Crystal, Symmetry, System, Method, Remark, Result, observed
w-BN, P63mc, at a temperature of 600 K, DFT (r2SCAN), -, cubic forces at classical thermal displacements percent of harmonic 10; four phonon percent of heat carrying phonons scattering 6; tunnelling percent of conductivity 0.00, -
SrCa2O3, P-3m1, electrons, r²SCAN with spin–orbit coupling, -, Seebeck coefficient at 900 K (doping 1e+18 per cm³) -668 μV/K; Seebeck coefficient at 900 K (doping 1e+19 per cm³) -470 μV/K; Seebeck coefficient at 900 K (doping 1e+20 per cm³) -275 μV/K; Seebeck coefficient at 900 K (doping 1e+21 per cm³) -106 μV/K, -
Zr3NiRh2Zn3, P-62m, -, DFT (r2SCAN), -, nearest neighbours (Ni–Zn) 2.45 Å; nearest neighbours (Rh–Zn) 2.69 Å; nearest neighbours (Zr–Rh) 2.74 Å, -
CdAlSbS, R3m, "Sb vacancy, in the growth that favours it most", r²SCAN+rVV10 with HSE06 band edges, -, formation energy with Fermi level at valence band top (charge +3) 2.93 eV; formation energy with Fermi level at valence band top (charge +1) 2.81 eV; formation energy with Fermi level at valence band top (charge 0) 3.84 eV, -
cubic perovskite KTaO3, -, -, r²SCAN shifted to the HSE06 gap, -, refractive index at long wavelengths 2.11; electronic permittivity 4.45; refractive index at 589 nm 2.18; Abbe number 22; onset of direct absorption at 1 per μm 4.24 eV; theoretical onset above band gap 0.66 eV, "refractive index 2.24 (cubic perovskite, at 633 nm, 298 K), electronic permittivity 4.592"
LiPuS2, R-3m, -, DFT (r2SCAN), -, formation energy -1.91 eV/atom, -
Ca4In2N, I41/amd, "neutral V(N) defect, nitrogen chemical potential at its upper limit", DFT (r2SCAN), -, formation energy 3.08 eV, -
VPO5, P42/mbc, -1% uniaxial strain along [001], DFT (r2SCAN), -, mean transverse strain 0.448 %, -
CePmO2Te, I4mm, -, r²SCAN shifted to the HSE06 gap, 4f levels left out, theoretical onset above band gap 0.41 eV; onset of direct absorption at 10 per μm 3.01 eV; direct absorption at 589 nm 0.00 per μm; efficiency of an ideal solar cell 0.5 μm thick by direct absorption 5.9 %, -
Ca2ZrTiSi2O10, P-1, "La(Ca) defect, at the defect's most favorable μ limit", r²SCAN with HSE06 band edges, further charges may be stable, formation energy with Fermi level in mid gap -1.19 eV, -
CuSnSb2(110) surface, I-42d, 6.5 Å slab, DFT (r2SCAN), doubtful, density of states within about 0.2 eV of the Fermi level 0.572 states/eV per atom, -
Te in place of Ge or Si at the interface of CoSi2(001) on Si0.5Ge0.5(001), -, 1.62×10¹⁴ per cm², hybrid DFT (HSE06), a lone dopant may differ; an idealized interface; the same calculation in r2SCAN failed its lab check, shift of the electron barrier (doped less clean) -0.12 eV, -